DFT results

| Compound | Space group | Functional | C_abs/V of a small sphere in water (400–700 nm) [μm²/μm³] | C_abs/V of a small sphere in water (700–1350 nm) [μm²/μm³] |
|---|---|---|---|---|
| V5Mo4Ni | P4/mmm, #123 | r2SCAN | 10 | 3.5 |
| YMgNi2Ge2 | P-3m1, #164 | r2SCAN | 21 | 8.3 |